Computed values

[DFT-r2SCAN] YTi2TaO8 in I-4m2: cell volume per atom = 12.4 A^3/atom
[DFT-r2SCAN] trigonal Ta6TiCs2O18 in #164: EFG Vzz (Cs) = 0.21 ×10²¹ V/m², asymmetry parameter η of the Cs EFG tensor = 0.00, magnitude of e²qQ/h at the Cs site = 0.018 MHz, maximum cesium nuclear quadrupole resonance (NQR) frequency = 0.004 MHz, EFG Vzz (Ti) = -0.037 ×10²¹ V/m², asymmetry parameter η of the Ti EFG tensor = 0.00
[DFT-r2SCAN] orthorhombic In5TiSc6 in #65: Sc 3d orbital occupancy per atom = 1.9, Sc 3d-band center vs. EF (occupied states) = -1.51 eV, Ti 3d orbital occupancy per atom = 2.9, Ti 3d-band center vs. EF (occupied states) = -1.09 eV, In 5s orbital occupancy per atom = 1.2, In 5s-band center vs. EF (occupied states) = -6.00 eV
[DFT-PBEsol] monoclinic RbCsH2S2 in #6, ε_biax = +0.75% in the (100) plane (remark: doubtful: the differences between the cells may be largely numerical noise or rounding; without LO-TO splitting): ω_max(Γ) = 2569 cm⁻¹